{"compound": "PbTcO3", "space_group": "P31c", "system": "(10-10) surface, on: cation", "method": "r2SCAN", "remark": "with the H2O split", "adsorption energy of H2O on a metal or metalloid ion [eV]": -1.22, "adsorption energy of CO on a metal or metalloid ion less that of H2O [eV]": 0.02}
{"compound": "monoclinic Sr2CrMoO6", "space_group": "#12", "system": "(010) slab", "method": "r2SCAN+U", "remark": "with the H2O split", "adsorption energy of H2O on a metal or metalloid ion [eV]": -2.12, "adsorption energy of CO on a metal or metalloid ion less that of H2O [eV]": 0.96}